ScTiN₂ in #166 by r2SCAN -> one-dimensional r.m.s. amplitude of vibration of scandium atoms at 0 K 0.037 Å, one-dimensional r.m.s. amplitude of vibration of titanium atoms at 0 K 0.039 Å, one-dimensional r.m.s. amplitude of vibration of nitrogen atoms at 0 K 0.050 Å
elpasolite Cs₂NaErCl₆ by r2SCAN+rVV10 -> one-dimensional r.m.s. amplitude of vibration of cesium atoms at 0 K 0.053 Å, one-dimensional r.m.s. amplitude of vibration of sodium atoms at 0 K 0.067 Å, one-dimensional r.m.s. amplitude of vibration of erbium atoms at 0 K 0.037 Å, one-dimensional r.m.s. amplitude of vibration of chlorine atoms at 0 K 0.070 Å